First-principles data

* Ga4Te3 (space group #58): r2SCAN+rVV10 formation enthalpy -0.27 eV/atom
* MgAu2ZnGa (space group #156): r2SCAN+SOC formation enthalpy -0.38 eV/atom
* Zn3BiI3 (space group Pm): PET-OMat-S (machine-learned potential) formation enthalpy -0.41 eV/atom
* AlB2N2P (space group #156): HSE06 (remark: doubtful: it includes the strain energy of another functional's geometry) formation enthalpy -0.50 eV/atom
* Tl2YNpCl8 (space group #10): r2SCAN+U formation enthalpy -2.04 eV/atom
* LaPt2Zn2 (space group #139): N12 formation enthalpy -0.75 eV/atom
* Zr4Pt (space group #139): r²SCAN formation enthalpy -0.43 eV/atom
* ordered Mg0.5Cd0.5O (space group #123): LDA (remark: doubtful: it includes the strain energy of another functional's geometry) formation enthalpy -2.01 eV/atom